Q: What does DFT-r2SCAN give for V2ZnC MAX phase?
A: The bulk modulus B0 is 176 GPa.